With r2SCAN, we obtain for PdRhTa in Cmcm a worst-axis resistivity scaling figure of merit ρ$_0$ × λ of 103 ×10⁻¹⁶ Ω m². With r2SCAN, we obtain for BPd$_2$Pt in Pmmn a density of states at the Fermi energy including spin-orbit interaction of 0.37 per eV per atom.